Simulation summary

When hexagonal HfBeSi (hafnium beryllium silicide) (P6_3/mmc) is calculated with r²SCAN, the D(E_F) is 0.12 per eV per atom.